Simulation summary

compound & symmetry & case & method & remark & result \\
\hline
Bi$_2$Se$_2$S & Pnma & Se vacancy defect, site 4c at 0.22 0.25 0.3, in the growth that favours it most & r2SCAN+rVV10 with HSE06 band edges & further charges may be stable & formation energy E$_f$ of the defect with charge +2 for a Fermi level at the top of the valence band -1.30 eV; formation energy E$_f$ of the defect with charge 0 for a Fermi level at the top of the valence band 1.26 eV \\
zinc-blende GaAs & F-43m & interstitial Pt, in the growth that favours it most & r2SCAN with HSE06 band edges & further charges may be stable & formation energy E$_f$ of the defect with charge +3 for a Fermi level at the top of the valence band 3.34 eV; formation energy E$_f$ of the defect with charge +1 for a Fermi level at the top of the valence band 2.52 eV; formation energy E$_f$ of the defect with charge 0 for a Fermi level at the top of the valence band 2.77 eV \\
Ru2HfSi & Fm-3m & Al on Si's site, in the growth that favours it most & r2SCAN with HSE06 band edges & Its formation energy is below zero at every Fermi level, so either the crystal takes up this defect in bulk, or a competing phase that would limit it isn't listed & formation energy E$_f$ of the defect with charge 0 for a Fermi level at the top of the valence band -0.67 eV; formation energy E$_f$ of the defect with charge -1 for a Fermi level at the top of the valence band -0.67 eV \\
Mg$_3$Rb$_4$H$_{10}$ & Cmce & interstitial Cu, in equilibrium with the phases into which the crystal would decompose & r2SCAN with HSE06 band edges & further charges may be stable & formation energy E$_f$ of the defect with charge +3 for a Fermi level at the top of the valence band -2.00 eV; formation energy E$_f$ of the defect with charge +2 for a Fermi level at the top of the valence band -0.40 eV; formation energy E$_f$ of the defect with charge +1 for a Fermi level at the top of the valence band -0.73 eV; formation energy E$_f$ of the defect with charge 0 for a Fermi level at the top of the valence band 2.73 eV; formation energy E$_f$ of the defect with charge -1 for a Fermi level at the top of the valence band 6.31 eV; formation energy E$_f$ of the defect with charge -2 for a Fermi level at the top of the valence band 11.22 eV \\
cubic Y$_2$O$_3$ & - & Na atom occupying an Y lattice site, site 8a at 0 0 0, in the growth that favours it most & r2SCAN with HSE06 band edges & further charges may be stable & formation energy E$_f$ of the defect with charge 0 for a Fermi level at the top of the valence band 4.17 eV; formation energy E$_f$ of the defect with charge -1 for a Fermi level at the top of the valence band 4.56 eV; formation energy E$_f$ of the defect with charge -2 for a Fermi level at the top of the valence band 6.07 eV \\
Sc$_2$GeTe$_4$ & C2/m & Mg atom occupying a Sc lattice site, in the growth that favours it most & r2SCAN+rVV10 with HSE06 band edges & - & formation energy E$_f$ of the defect with charge 0 for a Fermi level at the top of the valence band 0.41 eV; formation energy E$_f$ of the defect with charge -1 for a Fermi level at the top of the valence band 0.41 eV \\
CaLi$_2$GeO$_4$ & I$\bar{4}$2m & Ni atom occupying a Li lattice site, in the growth that favours it most & r2SCAN with HSE06 band edges & - & formation energy E$_f$ of the defect with charge +3 for a Fermi level at the top of the valence band -2.90 eV; formation energy E$_f$ of the defect with charge +2 for a Fermi level at the top of the valence band -3.19 eV; formation energy E$_f$ of the defect with charge +1 for a Fermi level at the top of the valence band -2.31 eV; formation energy E$_f$ of the defect with charge 0 for a Fermi level at the top of the valence band 1.25 eV; formation energy E$_f$ of the defect with charge -2 for a Fermi level at the top of the valence band 12.20 eV; formation energy E$_f$ of the defect with charge -3 for a Fermi level at the top of the valence band 18.20 eV \\
Bi$_2$TeS$_2$ & R3m & Te vacancy defect, in the growth that favours it most & r2SCAN+rVV10 with HSE06 band edges & further charges may be stable & formation energy E$_f$ of the defect with charge +2 for a Fermi level at the top of the valence band -0.49 eV; formation energy E$_f$ of the defect with charge +1 for a Fermi level at the top of the valence band 0.43 eV; formation energy E$_f$ of the defect with charge 0 for a Fermi level at the top of the valence band 1.02 eV \\
ordered AgInSe$_{1.5}$S$_{0.5}$ & C2 & Sr atom occupying an Ag lattice site, in the growth that favours it most & r2SCAN+rVV10 with HSE06 band edges & - & formation energy E$_f$ of the defect with charge +1 for a Fermi level at the top of the valence band 0.55 eV; formation energy E$_f$ of the defect with charge 0 for a Fermi level at the top of the valence band 1.70 eV \\
Sr$_3$P$_6$O$_6$N$_8$ & P$\bar{3}$ & F atom occupying an O lattice site, in equilibrium with the phases into which the crystal would decompose & r2SCAN with HSE06 band edges & further charges may be stable & formation energy E$_f$ of the defect with charge +1 for a Fermi level at the top of the valence band -0.30 eV; formation energy E$_f$ of the defect with charge 0 for a Fermi level at the top of the valence band 3.11 eV; formation energy E$_f$ of the defect with charge -1 for a Fermi level at the top of the valence band 5.78 eV \\
Al2CS & P-4m2 & S vacancy, in the growth that favours it most & r2SCAN with HSE06 band edges & further charges may be stable & formation energy E$_f$ of the defect with charge +2 for a Fermi level at the top of the valence band -0.14 eV; formation energy E$_f$ of the defect with charge +1 for a Fermi level at the top of the valence band 0.71 eV \\
AlGaInSb$_3$ & Imm2 & C atom occupying a Sb lattice site, site 2b at 0 0.5 0.59, in the growth that favours it most & r2SCAN+rVV10 with HSE06 band edges & - & formation energy E$_f$ of the defect with charge 0 for a Fermi level at the top of the valence band 2.74 eV; formation energy E$_f$ of the defect with charge -1 for a Fermi level at the top of the valence band 2.76 eV \\
monoclinic AlGaO$_3$ & C2/m & antisite Ga on the Al sublattice, in the growth that favours it most & r2SCAN with HSE06 band edges & - & formation energy E$_f$ of the defect with charge 0 for a Fermi level at the top of the valence band 0.15 eV \\
Sm$_2$O$_2$CN$_2$ & P$\bar{3}$m1 & S atom occupying a N lattice site, in the growth that favours it most & r2SCAN with HSE06 band edges & further charges may be stable & formation energy E$_f$ of the defect with charge +1 for a Fermi level at the top of the valence band 1.64 eV; formation energy E$_f$ of the defect with charge 0 for a Fermi level at the top of the valence band 4.55 eV; formation energy E$_f$ of the defect with charge -1 for a Fermi level at the top of the valence band 7.52 eV \\
NaP & P2$_1$2$_1$2$_1$ & S atom occupying a P lattice site, site 4a at 0.15 0.18 0.12, in the growth that favours it most & r2SCAN with HSE06 band edges & - & formation energy E$_f$ of the defect with charge +1 for a Fermi level at the top of the valence band 1.31 eV; formation energy E$_f$ of the defect with charge 0 for a Fermi level at the top of the valence band 1.95 eV; formation energy E$_f$ of the defect with charge -1 for a Fermi level at the top of the valence band 2.97 eV \\
Zr$_3$O$_3$N$_2$ & Cmcm & antisite N on the O sublattice, site 4c at 0 0.75 0.25, in the growth that favours it most & r2SCAN with HSE06 band edges & further charges may be stable & formation energy E$_f$ of the defect with charge 0 for a Fermi level at the top of the valence band 1.89 eV; formation energy E$_f$ of the defect with charge -1 for a Fermi level at the top of the valence band 2.32 eV \\
BaP$_8$ & P$\bar{1}$ & Se atom occupying a P lattice site, site 2i at 0.1 0.38 0.67, in the growth that favours it most & r2SCAN with HSE06 band edges & - & formation energy E$_f$ of the defect with charge +1 for a Fermi level at the top of the valence band 0.80 eV; formation energy E$_f$ of the defect with charge 0 for a Fermi level at the top of the valence band 1.67 eV; formation energy E$_f$ of the defect with charge -1 for a Fermi level at the top of the valence band 2.65 eV \\
BeHg$_4$Se$_5$ & I$\bar{4}$ & Li atom occupying a Hg lattice site, in the growth that favours it most & r2SCAN+rVV10 with HSE06 band edges & - & formation energy E$_f$ of the defect with charge +1 for a Fermi level at the top of the valence band 1.05 eV; formation energy E$_f$ of the defect with charge 0 for a Fermi level at the top of the valence band 0.55 eV; formation energy E$_f$ of the defect with charge -1 for a Fermi level at the top of the valence band 0.56 eV \\
BeAs$_2$ & C2/c & Sn atom occupying an As lattice site, site 8f at 0.24 0.31 0.25, in the growth that favours it most & r2SCAN with HSE06 band edges & - & formation energy E$_f$ of the defect with charge 0 for a Fermi level at the top of the valence band 1.61 eV; formation energy E$_f$ of the defect with charge -1 for a Fermi level at the top of the valence band 1.64 eV \\
ordered W$_{0.5}$Mo$_{0.5}$S$_2$ & P$\bar{6}$m2 & Co atom occupying a W lattice site, in the growth that favours it most & r2SCAN+rVV10 with HSE06 band edges & - & formation energy E$_f$ of the defect with charge +1 for a Fermi level at the top of the valence band 2.63 eV; formation energy E$_f$ of the defect with charge 0 for a Fermi level at the top of the valence band 2.59 eV; formation energy E$_f$ of the defect with charge -1 for a Fermi level at the top of the valence band 3.44 eV; formation energy E$_f$ of the defect with charge -2 for a Fermi level at the top of the valence band 4.51 eV; formation energy E$_f$ of the defect with charge -3 for a Fermi level at the top of the valence band 6.44 eV \\
Y4N2S3 & Pnnm & N vacancy, in the growth that favours it most & r2SCAN with HSE06 band edges & further charges may be stable & formation energy E$_f$ of the defect with charge +3 for a Fermi level at the top of the valence band -3.99 eV; formation energy E$_f$ of the defect with charge +2 for a Fermi level at the top of the valence band -2.74 eV; formation energy E$_f$ of the defect with charge +1 for a Fermi level at the top of the valence band -0.70 eV \\
zircon-type YAsO$_4$ & - & Si atom occupying an As lattice site, in the growth that favours it most & r2SCAN with HSE06 band edges & further charges may be stable & formation energy E$_f$ of the defect with charge 0 for a Fermi level at the top of the valence band 1.29 eV; formation energy E$_f$ of the defect with charge -1 for a Fermi level at the top of the valence band 3.12 eV \\
2H-MoS$_2$ & P6$_3$/mmc & In atom occupying a Mo lattice site, in the growth that favours it most & r2SCAN+rVV10 with HSE06 band edges & further charges may be stable & formation energy E$_f$ of the defect with charge +1 for a Fermi level at the top of the valence band 4.41 eV; formation energy E$_f$ of the defect with charge 0 for a Fermi level at the top of the valence band 4.20 eV; formation energy E$_f$ of the defect with charge -1 for a Fermi level at the top of the valence band 4.63 eV \\
Ag3AsS4 & Pmn21 & S vacancy, site 2a at 0 0.1 0.61, in the growth that favours it most & r2SCAN with HSE06 band edges & further charges may be stable & formation energy E$_f$ of the defect with charge 0 for a Fermi level at the top of the valence band 0.61 eV \\
BaSiF6 & R-3m & B on Si's site, in the growth that favours it most & r2SCAN with HSE06 band edges & - & formation energy E$_f$ of the defect with charge +1 for a Fermi level at the top of the valence band 1.64 eV; formation energy E$_f$ of the defect with charge 0 for a Fermi level at the top of the valence band 2.68 eV; formation energy E$_f$ of the defect with charge -1 for a Fermi level at the top of the valence band 5.17 eV \\
Al$_2$GaN$_3$ & Cm & Si atom occupying an Al lattice site, site 2a at 0.67 0 0.33, in the growth that favours it most & r2SCAN with HSE06 band edges & - & formation energy E$_f$ of the defect with charge +1 for a Fermi level at the top of the valence band -2.58 eV; formation energy E$_f$ of the defect with charge 0 for a Fermi level at the top of the valence band 2.05 eV \\
ZnCN2 & I-42d & interstitial Zn, in equilibrium with the phases into which the crystal would decompose & r2SCAN with HSE06 band edges & further charges may be stable & formation energy E$_f$ of the defect with charge +2 for a Fermi level at the top of the valence band -2.71 eV; formation energy E$_f$ of the defect with charge +1 for a Fermi level at the top of the valence band 0.85 eV; formation energy E$_f$ of the defect with charge 0 for a Fermi level at the top of the valence band 2.70 eV \\
AgBaTeF & P4/nmm & Te vacancy defect, in the growth that favours it most & r2SCAN+rVV10 with HSE06 band edges & - & formation energy E$_f$ of the defect with charge -4 for a Fermi level at the top of the valence band 11.86 eV \\
Ti2Pd2AlSb & I-42d & Al vacancy, in the growth that favours it most & r2SCAN with HSE06 band edges & - & formation energy E$_f$ of the defect with charge +3 for a Fermi level at the top of the valence band 1.69 eV; formation energy E$_f$ of the defect with charge +2 for a Fermi level at the top of the valence band 1.94 eV; formation energy E$_f$ of the defect with charge +1 for a Fermi level at the top of the valence band 2.25 eV; formation energy E$_f$ of the defect with charge 0 for a Fermi level at the top of the valence band 2.68 eV; formation energy E$_f$ of the defect with charge -1 for a Fermi level at the top of the valence band 3.47 eV; formation energy E$_f$ of the defect with charge -2 for a Fermi level at the top of the valence band 4.36 eV \\
skutterudite IrP$_3$ & - & interstitial H, in the growth that favours it most & r2SCAN with HSE06 band edges & - & formation energy E$_f$ of the defect with charge +1 for a Fermi level at the top of the valence band 2.29 eV; formation energy E$_f$ of the defect with charge 0 for a Fermi level at the top of the valence band 1.55 eV; formation energy E$_f$ of the defect with charge -1 for a Fermi level at the top of the valence band 1.56 eV \\
GaCd$_2$AgS$_4$ & I$\bar{4}$2m & Li atom occupying a Cd lattice site, in the growth that favours it most & r2SCAN with HSE06 band edges & further charges may be stable & formation energy E$_f$ of the defect with charge +1 for a Fermi level at the top of the valence band 1.35 eV; formation energy E$_f$ of the defect with charge 0 for a Fermi level at the top of the valence band 0.87 eV; formation energy E$_f$ of the defect with charge -1 for a Fermi level at the top of the valence band 1.33 eV \\
La$_4$Si$_2$O$_7$S$_3$ & I4$_1$/amd & vanadium atom occupying a La lattice site, site 16h at 0 0.01 0.34, in the growth that favours it most & r2SCAN with HSE06 band edges & further charges may be stable & formation energy E$_f$ of the defect with charge 0 for a Fermi level at the top of the valence band 1.88 eV; formation energy E$_f$ of the defect with charge -1 for a Fermi level at the top of the valence band 3.41 eV; formation energy E$_f$ of the defect with charge -2 for a Fermi level at the top of the valence band 7.06 eV; formation energy E$_f$ of the defect with charge -3 for a Fermi level at the top of the valence band 10.66 eV \\